DFT results

crystal	space group	functional	result
Ru5AlSi4	P4/mmm	r2SCAN	formation energy relative to the convex hull 4 meV/atom; E_coh 6.09 eV/atom; Fermi-level density of states 0.17 per eV per atom; γ_band 3.9 mJ/(mol K²); calculated density 8.57 g/cm3
La2CF	R3m	r2SCAN	formation energy relative to the convex hull 69 meV/atom; E_coh 5.70 eV/atom; Fermi-level density of states 0.46 per eV per atom; γ_band 4.36 mJ/(mol K²); calculated density 6.44 g/cm3
FeRh3	I4/mmm	r2SCAN	formation energy relative to the convex hull 23 meV/atom; Fermi-level density of states 0.85 per eV per atom; γ_band 8.00 mJ/(mol K²); calculated density 11.21 g/cm3
tetragonal Pd9PtBi2	P4/mmm, tetragonal	r2SCAN	formation energy relative to the convex hull 22 meV/atom; E_coh 4.09 eV/atom; Fermi-level density of states 0.63 per eV per atom; γ_band 17.9 mJ/(mol K²); calculated density 13.22 g/cm3; ΔEf with SOC -0.127 eV/atom
orthorhombic BaCa3Ga2	Cmmm, orthorhombic	r2SCAN	formation energy relative to the convex hull 157 meV/atom; E_coh 2.56 eV/atom; Fermi-level density of states 0.78 per eV per atom; γ_band 11.10 mJ/(mol K²); calculated density 3.01 g/cm3
tetragonal TiTa8	I4/mmm, tetragonal	r2SCAN	formation energy relative to the convex hull 38 meV/atom; E_coh 7.56 eV/atom; Fermi-level density of states 1.42 per eV per atom; γ_band 30.06 mJ/(mol K²); calculated density 15.38 g/cm3; ΔEf with SOC 0.025 eV/atom
trigonal LiLuCu2As2	P-3m1, trigonal	r2SCAN	formation energy relative to the convex hull 28 meV/atom; E_coh 3.99 eV/atom; Fermi-level density of states 0.04 per eV per atom; γ_band 0.60 mJ/(mol K²); calculated density 7.97 g/cm3
orthorhombic NiRh2Ir	Pmmm, orthorhombic	r2SCAN	formation energy relative to the convex hull 28 meV/atom; E_coh 5.66 eV/atom; Fermi-level density of states 1.09 per eV per atom; γ_band 10.32 mJ/(mol K²); calculated density 14.4 g/cm3; ΔEf with SOC 0.000 eV/atom
Ag5ZnGa4	C2/m	r2SCAN	formation energy relative to the convex hull 96 meV/atom; E_coh 2.65 eV/atom; Fermi-level density of states 0.29 per eV per atom; γ_band 6.8 mJ/(mol K²); calculated density 8.37 g/cm3
tetragonal PtAuAl2	P4mm, tetragonal	r2SCAN	formation energy relative to the convex hull 87 meV/atom; E_coh 4.78 eV/atom; Fermi-level density of states 0.26 per eV per atom; γ_band 2.44 mJ/(mol K²); calculated density 11.75 g/cm3; ΔEf with SOC -0.706 eV/atom
orthorhombic YZrIn2	Cmmm, orthorhombic	r2SCAN	formation energy relative to the convex hull 64 meV/atom; E_coh 4.12 eV/atom; Fermi-level density of states 0.58 per eV per atom; γ_band 5.48 mJ/(mol K²); calculated density 7.10 g/cm3
orthorhombic La4Ru2Rh	Fdd2, orthorhombic	r2SCAN	formation energy relative to the convex hull 77 meV/atom; E_coh 5.18 eV/atom; Fermi-level density of states 0.74 per eV per atom; γ_band 12.25 mJ/(mol K²); calculated density 7.92 g/cm3